First-principles data

formula & space group & system & functional & remark & result \\
\hline
M'-type yttrium orthotantalate & - & $\mathrm{Y_{i}}$ & HSE06 & - & transition level above valence band (+3/+2) 3.75 eV; transition level below conduction band (+3/+2) 1.92 eV \\
Al$_2$Si$_2$O$_7$ & C2/c & $\mathrm{Va_{O}}$, Wyck. 8f, x/a = 0.21, y/b = 0.42, z/c = 0.11 & HSE06 & further charges may be stable & transition level above valence band (+2/0) 3.53 eV; transition level below conduction band (+2/0) 3.66 eV \\
K$_4$B$_{10}$O$_{15}$(OH)$_4$ & C2/c & $\mathrm{O_{i}}$ & HSE06 & - & transition level above valence band (0/-1) 2.63 eV; transition level below conduction band (0/-1) 4.38 eV; transition level above valence band (-1/-2) 3.24 eV; transition level below conduction band (-1/-2) 3.77 eV \\
Zn(NH$_3$)CO$_3$ & Pna2$_1$ & $\mathrm{N_{O}}$, Wyckoff site 4a, x = 0.01, y = 0.11, z = 0.72 & r2SCAN+rVV10 with HSE06 band edges & - & transition level above valence band (0/-1) 2.91 eV; transition level below conduction band (0/-1) 2.89 eV \\